Simulation summary

| compound | space group | theory | remark | result |
|---|---|---|---|---|
| PdZr | #129 | SCAN | - | conventional cell volume (4 atoms) 74.34 Å³ |
| PtNiSi2 | Pmn21 | MACE-MPA-0 (machine-learned potential) | - | conventional cell volume (Z = 2) 110.4 Å³ |
| Ba$_{2}$IrO$_{6}$Sc | #139 | DFT-PBEsol | doubtful | conventional cell volume 265.6 Å³; number of formula units Z 2 |
| Al$_{4}$CuIr$_{3}$La$_{2}$ | #115 | optPBE-vdW | - | conventional cell volume (Z = 1) 192.6 Å³ |
| As$_{4}$Ca$_{10}$O$_{3}$ | #139 | r²SCAN+rVV10 | - | conventional cell volume (34 atoms) 715.4 Å³ |
| Hf$_{2}$N$_{3}$Ti | #15 | DFT-PBE | - | conventional cell volume 265.9 Å³; number of atoms in the cell 24; volume per atom 11.08 Å³ |
| LaBeB3O7 | Pc | r²SCAN+rVV10 | - | conventional cell volume 201.8 Å³; number of atoms in the cell 24 |
| C$_{3}$NbTaTi | #6 | DFT-PBEsol | - | conventional cell volume 127.9 Å³; number of formula units Z 2 |
| Ca$_{24}$Co$_{5}$CrO$_{36}$ | #147 | r²SCAN+U | - | conventional cell volume 798.6 Å³; number of formula units Z 1; volume per atom 12.10 Å³ |
| AlB$_{2}$Ga$_{3}$N$_{6}$ | #8 | DFT (LDA) | - | conventional cell volume 218.8 Å³; number of atoms in the cell 24 |
| Cs$_{4}$GeS$_{6}$Si | #8 | DFT-PBEsol | - | conventional cell volume (24 atoms) 788.3 Å³; volume per atom 32.84 Å³ |
| Mn$_{2}$Mo$_{3}$O$_{8}$ | #186 | r²SCAN+U | - | conventional cell volume 300.0 Å³; number of formula units Z 2 |
| Mg4SbBr5 | C2/m | r²SCAN+rVV10 | - | conventional cell volume (20 atoms) 534.4 Å³ |
| FeV$_{2}$W | #123 | DFT-PBEsol | - | conventional cell volume (Z = 1) 51.36 Å³ |
| Sr4Al6O12Se | I-43m | DFT-HSE06 | - | conventional cell volume 808.7 Å³; number of formula units Z 2 |
| AsITa | #187 | PBE+D3(BJ) | - | conventional cell volume 134.3 Å³; number of formula units Z 2 |
| BiCrO$_{6}$Te | #163 | r²SCAN+U | - | conventional cell volume 231.7 Å³; number of atoms in the cell 18 |
| C6H9N3S | P-1 | r²SCAN+rVV10 | - | conventional cell volume 704.5 Å³; number of formula units Z 4 |
| La$_{3}$NZn | #167 | DFT-r2SCAN | - | conventional cell volume (hexagonal axes, 30 atoms) 775.5 Å³ |
| Rb2N3I | P4/mbm | optB88-vdW | - | conventional cell volume 310.6 Å³; number of formula units Z 2; volume per atom 25.89 Å³ |
| Gd$_{5}$Ni$_{3}$ | #140 | DFT-r2SCAN | - | conventional cell volume (32 atoms) 736.0 Å³; volume per atom 23.00 Å³ |
| B2 RuZr | - | LAK | - | conventional cell volume 36.29 Å³; number of formula units Z 1 |
| Ga4Al2O9 | C2/m | DFT-HSE06 | - | conventional cell volume 604.2 Å³; number of atoms in the cell 60; volume per atom 10.07 Å³ |
| Ba$_{6}$InIr$_{2}$ | #71 | DFT-r2SCAN | - | conventional cell volume 1408 Å³; number of formula units Z 4; volume per atom 39.10 Å³ |
| As$_{3}$CuGeSi$_{3}$ | #160 | DFT-r2SCAN | - | conventional cell volume (hexagonal axes) 499.9 Å³; number of formula units Z 3 |
| NbC | F-43m | MACE-MPA-0 (machine-learned potential) | - | conventional cell volume (8 atoms) 113.2 Å³ |
| CdCu$_{2}$PbSe$_{4}$ | #99 | rev-vdW-DF2 | - | conventional cell volume 192.5 Å³; number of atoms in the cell 8; volume per atom 24.06 Å³ |
| Ir$_{2}$S$_{3}$ | #60 | vdW-DF2 | - | conventional cell volume 353.0 Å³; number of formula units Z 4; volume per atom 17.65 Å³ |
| Al$_{2}$SeSi | #122 | DFT (LDA) | - | conventional cell volume 366.2 Å³; number of atoms in the cell 16 |
| Cs2NaUCl6 | Fm-3m | OFR2 | - | conventional cell volume 1249 Å³; number of formula units Z 4 |
| Ca4Mg3Cu2 | C2/m | DFT-r2SCAN | - | conventional cell volume 505.8 Å³; number of atoms in the cell 18 |
| GeN$_{2}$Zn | #166 | PET-OMat-S (machine-learned potential) | - | conventional cell volume (hexagonal axes) 118.2 Å³; number of formula units Z 3; volume per atom 9.853 Å³ |